compound	symmetry	method	result
Fe3Rh4Cu	R-3m	r²SCAN	11 component of the elastic stiffness tensor in Voigt notation 364 GPa; 12 component of the elastic stiffness tensor in Voigt notation 155 GPa; 13 component of the elastic stiffness tensor in Voigt notation 132 GPa; 33 component of the elastic stiffness tensor in Voigt notation 382 GPa; 44 component of the elastic stiffness tensor in Voigt notation 80.3 GPa; 14 component of the elastic stiffness tensor in Voigt notation -32.7 GPa
CaRuSi2	P21/m	r²SCAN	46 component of the elastic stiffness tensor in Voigt notation -5.9 GPa
TaAlGe	Fdd2	r²SCAN	44 component of the elastic stiffness tensor in Voigt notation 71.3 GPa; 55 component of the elastic stiffness tensor in Voigt notation 96.0 GPa; 66 component of the elastic stiffness tensor in Voigt notation 74.2 GPa
grumiplucite (Bi2HgS4)	-	r2SCAN+rVV10	44 component of the elastic stiffness tensor in Voigt notation 8.7 GPa; 55 component of the elastic stiffness tensor in Voigt notation 10.1 GPa; 66 component of the elastic stiffness tensor in Voigt notation 22.5 GPa; 15 component of the elastic stiffness tensor in Voigt notation -4.7 GPa; 25 component of the elastic stiffness tensor in Voigt notation 0.1 GPa; 35 component of the elastic stiffness tensor in Voigt notation 4.3 GPa
Ti2CO	R3m	r²SCAN	11 component of the elastic stiffness tensor in Voigt notation 475 GPa; 12 component of the elastic stiffness tensor in Voigt notation 116 GPa; 13 component of the elastic stiffness tensor in Voigt notation 105 GPa; 33 component of the elastic stiffness tensor in Voigt notation 539 GPa; 44 component of the elastic stiffness tensor in Voigt notation 105 GPa; 14 component of the elastic stiffness tensor in Voigt notation -12.3 GPa
La3Ni2Cu9	Immm	r²SCAN	11 component of the elastic stiffness tensor in Voigt notation 162 GPa; 12 component of the elastic stiffness tensor in Voigt notation 68.1 GPa; 13 component of the elastic stiffness tensor in Voigt notation 77.1 GPa; 22 component of the elastic stiffness tensor in Voigt notation 116 GPa; 23 component of the elastic stiffness tensor in Voigt notation 70.9 GPa; 33 component of the elastic stiffness tensor in Voigt notation 124 GPa
titanium(II) oxide	P1	r2SCAN+U	44 component of the elastic stiffness tensor in Voigt notation 120 GPa; 55 component of the elastic stiffness tensor in Voigt notation 125 GPa; 66 component of the elastic stiffness tensor in Voigt notation 115 GPa; 14 component of the elastic stiffness tensor in Voigt notation -4.2 GPa; 15 component of the elastic stiffness tensor in Voigt notation -8.2 GPa; 16 component of the elastic stiffness tensor in Voigt notation 15.5 GPa
YZn2Al	Cmcm	r²SCAN	44 component of the elastic stiffness tensor in Voigt notation 52.5 GPa; 55 component of the elastic stiffness tensor in Voigt notation 76.3 GPa; 66 component of the elastic stiffness tensor in Voigt notation 49.1 GPa